According to r2SCAN, Li2AgSn (space group F-43m, no. 216) has a unit cell volume of 280.0 Å³ and a number of atoms in the cell of 16. At the r2SCAN level, CoPd3PtNi4 (space group Fmm2, no. 42) shows a unit cell volume (36 atoms) of 462.6 Å³. At the r²SCAN+rVV10 level, silver indium telluride (space group Pna21, no. 33) shows a unit cell volume (Z = 4) of 537.0 Å³. At the r2SCAN level, SrZn2P2 (space group P-3m1, no. 164) shows a unit cell volume of 102.3 Å³ and a number of formula units Z of 1. According to r2SCAN, TiRuIrAl (space group F-43m, no. 216) has a unit cell volume of 222.6 Å³ and a number of atoms in the cell of 16. According to PET-OMat-S (machine-learned potential), MgHg2ZnTe4 (space group P-4m2, no. 115) has a unit cell volume of 274.7 Å³, a number of formula units Z of 1 and a volume per atom of 34.34 Å³. According to SevenNet-l3i5+D3(BJ) (machine-learned potential), KZn2BO3Cl2 (space group R32, no. 155) has a unit cell volume (hexagonal axes) of 556.7 Å³ and a number of atoms in the cell of 27. According to r2SCAN, Zr2FeCo3 (space group P63/mmc) has a unit cell volume of 170.8 Å³, a number of formula units Z of 2 and a volume per atom of 14.23 Å³.